DFT results

According to r2SCAN, ZrAgAl in Cmcm has an elastic constant (C11) of 149 GPa, an elastic constant (C12) of 63.3 GPa, an elastic constant (C13) of 95.0 GPa, an elastic constant (C22) of 221 GPa, an elastic constant (C23) of 74.0 GPa and an elastic constant (C33) of 175 GPa. According to r²SCAN+rVV10, C12H18BaN8O10 in C2 has an elastic constant (C46) of 5.5 GPa. According to r2SCAN, Mg8NiIn2 in Immm has an elastic constant (C11) of 89.6 GPa, an elastic constant (C12) of 35.3 GPa, an elastic constant (C13) of 22.0 GPa, an elastic constant (C22) of 67.8 GPa, an elastic constant (C23) of 37.2 GPa and an elastic constant (C33) of 78.9 GPa. At the r²SCAN+rVV10 level, triclinic CsPS5Zr in P-1, No. 2 shows an elastic constant (C44) of 9.1 GPa, an elastic constant (C55) of 6.2 GPa, an elastic constant (C66) of 4.2 GPa, an elastic constant (C14) of 3.2 GPa, an elastic constant (C15) of 2.2 GPa and an elastic constant (C16) of 2.9 GPa. At the r²SCAN+U level, monoclinic yttrium chromium tungsten oxide YCrW2O8 in P2/c, No. 13 shows an elastic constant (C11) of 296 GPa, an elastic constant (C12) of 101 GPa, an elastic constant (C13) of 166 GPa, an elastic constant (C22) of 224 GPa, an elastic constant (C23) of 157 GPa and an elastic constant (C33) of 273 GPa. At the r2SCAN level, orthorhombic Ca-Mg-Zn compound CaMg7Zn5 in Imm2, No. 44 shows an elastic constant (C11) of 95.8 GPa, an elastic constant (C12) of 31.8 GPa, an elastic constant (C13) of 27.4 GPa, an elastic constant (C22) of 104 GPa, an elastic constant (C23) of 18.3 GPa and an elastic constant (C33) of 106 GPa. According to r²SCAN+U, Mn3CrO6 in P1 has an elastic constant (C11) of 331 GPa, an elastic constant (C12) of 156 GPa, an elastic constant (C13) of 133 GPa, an elastic constant (C22) of 298 GPa, an elastic constant (C23) of 128 GPa and an elastic constant (C33) of 285 GPa. At the r2SCAN level, monoclinic BaFO2 in Cm, No. 8 shows an elastic constant (C11) of 58.9 GPa, an elastic constant (C12) of 30.0 GPa, an elastic constant (C13) of 6.0 GPa, an elastic constant (C22) of 97.3 GPa, an elastic constant (C23) of 23.0 GPa and an elastic constant (C33) of 40.4 GPa. According to r²SCAN+U, triclinic iron hafnium tin oxide Fe2HfSnO6 in P1, No. 1 has an elastic constant (C11) of 312 GPa, an elastic constant (C12) of 155 GPa, an elastic constant (C13) of 141 GPa, an elastic constant (C22) of 289 GPa, an elastic constant (C23) of 129 GPa and an elastic constant (C33) of 247 GPa. At the r2SCAN level, La2HfPt4Si3 in P-4m2 shows an elastic constant (C11) of 205 GPa, an elastic constant (C12) of 98.1 GPa, an elastic constant (C13) of 130 GPa, an elastic constant (C33) of 180 GPa, an elastic constant (C44) of 54.9 GPa and an elastic constant (C66) of 35.9 GPa. At the r²SCAN+U level, orthorhombic CuFeO5P in Pnma, No. 62 shows an elastic constant (C11) of 162 GPa, an elastic constant (C12) of 114 GPa, an elastic constant (C13) of 118 GPa, an elastic constant (C22) of 285 GPa, an elastic constant (C23) of 133 GPa and an elastic constant (C33) of 250 GPa. According to r2SCAN, hexagonal scandium zirconium nickel telluride Sc3Zr3NiTe2 in P-62m, No. 189 has an elastic constant (C11) of 175 GPa, an elastic constant (C12) of 68.8 GPa, an elastic constant (C13) of 63.4 GPa, an elastic constant (C33) of 167 GPa and an elastic constant (C44) of 77.8 GPa. At the r2SCAN level, Ti3AlC in Pm-3m shows an elastic constant (C11) of 340 GPa, an elastic constant (C12) of 73.9 GPa and an elastic constant (C44) of 95.5 GPa. At the r²SCAN+rVV10 level, orthorhombic chromium tantalum selenide CrTa4Se4 in Pbam, No. 55 shows an elastic constant (C11) of 36.9 GPa, an elastic constant (C12) of 10.7 GPa, an elastic constant (C13) of 19.3 GPa, an elastic constant (C22) of 36.3 GPa, an elastic constant (C23) of 11.0 GPa and an elastic constant (C33) of 294 GPa. According to r2SCAN, hexagonal AcFSe in P63/mmc, No. 194 has an elastic constant (C11) of 157 GPa, an elastic constant (C12) of 71.9 GPa, an elastic constant (C13) of 40.8 GPa, an elastic constant (C33) of 107 GPa and an elastic constant (C44) of 42.8 GPa. According to r²SCAN+rVV10, Sc3ZrSb4 in Cmmm has an elastic constant (C44) of 30.2 GPa, an elastic constant (C55) of 81.1 GPa and an elastic constant (C66) of 30.1 GPa. At the r2SCAN level, tetragonal yttrium scandium silicide Y2ScSi2 in P4/mbm, No. 127 shows an elastic constant (C11) of 173 GPa, an elastic constant (C12) of 39.2 GPa, an elastic constant (C13) of 51.3 GPa, an elastic constant (C33) of 147 GPa, an elastic constant (C44) of 81.7 GPa and an elastic constant (C66) of 56.0 GPa. According to r²SCAN+rVV10, BaPdSe2 in Cmcm has an elastic constant (C11) of 75.8 GPa, an elastic constant (C12) of 30.5 GPa, an elastic constant (C13) of 24.3 GPa, an elastic constant (C22) of 78.8 GPa, an elastic constant (C23) of 24.0 GPa and an elastic constant (C33) of 71.7 GPa. According to r²SCAN+rVV10, monoclinic GeRb2S3 in C2/m, No. 12 has an elastic constant (C11) of 35.3 GPa, an elastic constant (C12) of 5.2 GPa, an elastic constant (C13) of 15.3 GPa, an elastic constant (C22) of 45.9 GPa, an elastic constant (C23) of 8.8 GPa and an elastic constant (C33) of 44.6 GPa. According to r2SCAN, hexagonal scandium niobium aluminum boride Sc2NbAlB8 in P6/mmm, No. 191 has an elastic constant (C11) of 592 GPa, an elastic constant (C12) of 50.3 GPa, an elastic constant (C13) of 66.3 GPa, an elastic constant (C33) of 436 GPa and an elastic constant (C44) of 83.7 GPa. According to r2SCAN, DyOsB2 in Pnma has an elastic constant (C11) of 376 GPa, an elastic constant (C12) of 93.4 GPa, an elastic constant (C13) of 140 GPa, an elastic constant (C22) of 432 GPa, an elastic constant (C23) of 160 GPa and an elastic constant (C33) of 386 GPa. At the r2SCAN level, NiIrGa2 in P4/mmm shows an elastic constant (C11) of 295 GPa, an elastic constant (C12) of 144 GPa, an elastic constant (C13) of 189 GPa, an elastic constant (C33) of 220 GPa, an elastic constant (C44) of 89.6 GPa and an elastic constant (C66) of 81.8 GPa. According to r²SCAN+rVV10, orthorhombic SbScTe3 in Pnma, No. 62 has an elastic constant (C44) of 12.7 GPa, an elastic constant (C55) of 12.7 GPa and an elastic constant (C66) of 25.3 GPa. According to r2SCAN, monoclinic Sr-In-Ga compound Sr2InGa2 in C2/m, No. 12 has an elastic constant (C11) of 69.9 GPa, an elastic constant (C12) of 28.4 GPa, an elastic constant (C13) of 18.6 GPa, an elastic constant (C22) of 68.7 GPa, an elastic constant (C23) of 25.3 GPa and an elastic constant (C33) of 70.2 GPa. According to r²SCAN+rVV10, triclinic C3H11NO7P2Zn in P-1, No. 2 has an elastic constant (C24) of -6.0 GPa, an elastic constant (C25) of -3.5 GPa, an elastic constant (C26) of -7.7 GPa, an elastic constant (C34) of 1.6 GPa, an elastic constant (C35) of -0.9 GPa and an elastic constant (C36) of 2.0 GPa. According to r2SCAN, tetragonal rhodium iron germanide Rh2FeGe in I4/mmm, No. 139 has an elastic constant (C11) of 289 GPa, an elastic constant (C12) of 197 GPa, an elastic constant (C13) of 177 GPa, an elastic constant (C33) of 312 GPa, an elastic constant (C44) of 90.7 GPa and an elastic constant (C66) of 136 GPa. According to r2SCAN, monoclinic Cu-Au-Sn compound Cu2Au6Sn in C2/m, No. 12 has an elastic constant (C11) of 137 GPa, an elastic constant (C12) of 126 GPa, an elastic constant (C13) of 93.8 GPa, an elastic constant (C22) of 142 GPa, an elastic constant (C23) of 119 GPa and an elastic constant (C33) of 123 GPa. According to r2SCAN, monoclinic lanthanum scandium sulfide La3Sc2S7 in Cm, No. 8 has an elastic constant (C11) of 104 GPa, an elastic constant (C12) of 49.9 GPa, an elastic constant (C13) of 66.3 GPa, an elastic constant (C22) of 141 GPa, an elastic constant (C23) of 47.1 GPa and an elastic constant (C33) of 132 GPa. According to r2SCAN, Mg2Pd8Sb in C2/m has an elastic constant (C11) of 220 GPa, an elastic constant (C12) of 105 GPa, an elastic constant (C13) of 96.1 GPa, an elastic constant (C22) of 181 GPa, an elastic constant (C23) of 131 GPa and an elastic constant (C33) of 217 GPa. At the r2SCAN level, trigonal ordered Hf0.5Zr0.5As in P-3m1, No. 164 shows an elastic constant (C11) of 189 GPa, an elastic constant (C12) of 90.6 GPa, an elastic constant (C13) of 99.2 GPa, an elastic constant (C33) of 220 GPa, an elastic constant (C44) of 118 GPa and an elastic constant (C14) of 0.0 GPa. According to r2SCAN, orthorhombic Ta-Cr-Mn compound Ta6Cr5Mn in Immm, No. 71 has an elastic constant (C44) of 68.4 GPa, an elastic constant (C55) of 125 GPa and an elastic constant (C66) of 68.9 GPa. At the r²SCAN+rVV10 level, As2Te5 in C2/m shows an elastic constant (C44) of 29.0 GPa, an elastic constant (C55) of 13.0 GPa, an elastic constant (C66) of 22.7 GPa, an elastic constant (C15) of -2.7 GPa, an elastic constant (C25) of -9.8 GPa and an elastic constant (C35) of -2.2 GPa.